formula, space group, method, heat capacity C_v at 50 K [J/(mol K)], heat capacity C_v at 100 K [J/(mol K)], heat capacity C_v at 200 K [J/(mol K)], heat capacity C_v at 298 K [J/(mol K)], heat capacity C_v at 600 K [J/(mol K)], heat capacity C_v at 1000 K [J/(mol K)]
Cu1 La1 O8 W2, No. 2, r2SCAN, 52, 113, 188, 228, 275, 290
InP₃O₉ (indium metaphosphate), No. 9, r2SCAN, 35, 83, 157, 203, 273, 303
Ag1 F4 In1, No. 14, r2SCAN, 45.0, 81.0, 117.0, 132.0, 144.6, 147.6
Cs₃PuO₄(OH)₂·3H₂O, No. 15, r2SCAN, 109, 187, 273, 326, 403, 445
Cu(IO3)2·2H2O, P21/c, r2SCAN+rVV10, 48, 110, 186, 231, 297, 330
L10 MnIr, No. 123, r2SCAN, 11.4, 29.6, 43.0, 46.6, 49.0, 49.6
modderite (cobalt monoarsenide) (CoAs), -, r2SCAN, 8.8, 27.2, 42.0, 46.0, 48.8, 49.6
B2 ScCo, -, r2SCAN, 8.4, 27.6, 42.2, 46.2, 49.0, 49.6
Bi3 Sr1, No. 221, r2SCAN+rVV10, 75.2, 92.0, 97.6, 98.8, 99.6, 99.6
Mg₂GeO₄ (magnesium orthogermanate), No. 74, r2SCAN, 7.0, 32.2, 89.6, 123.9, 158.9, 168.7
MgCd3O4, P-43m, r2SCAN, 44.8, 80.0, 135.2, 164.0, 188.8, 196.0
K₂BiF₅ (potassium pentafluorobismuthate(III)), No. 62, r2SCAN, 56.8, 117.6, 168.0, 184.0, 195.2, 198.4
S2 Si1 Sr2 Te2, No. 11, r2SCAN+rVV10, 70.0, 114.8, 148.4, 161.0, 170.8, 172.9
N1 Sn1 Sr3, No. 221, r2SCAN+rVV10, 55.5, 90.5, 112.5, 118.5, 123.0, 124.0
Ag2 S3 Si1, No. 36, r2SCAN, 51.0, 84.0, 118.8, 132.6, 144.6, 147.6
MgZrO3, R-3, r2SCAN, 8.0, 31.5, 73.5, 95.0, 116.0, 121.5
Fe1 Pd1 Sb2 Zr2, No. 122, r2SCAN, 36.0, 93.0, 130.8, 141.0, 147.6, 148.8
Au3 La1 O12 Sc4, No. 204, r2SCAN, 56, 152, 304, 386, 466, 486
B2 Ba1 O13 S3, No. 62, r2SCAN, 55, 114, 205, 274, 390, 439
DySI, Pmmn, r2SCAN+rVV10, 32.1, 52.5, 66.9, 71.1, 73.8, 74.4
Fe6 Ge6 Zr1, No. 191, r2SCAN, 61, 181, 274, 300, 318, 322
Cu2NiF5, Cmcm, r2SCAN+U, 42.4, 96.8, 154.4, 176.0, 192.8, 196.8
Ba2Nb15O32, R-3, r2SCAN, 137, 377, 755, 951, 1137, 1191
LaOS, Cmce, r2SCAN, 15.0, 36.3, 57.6, 65.7, 72.3, 73.8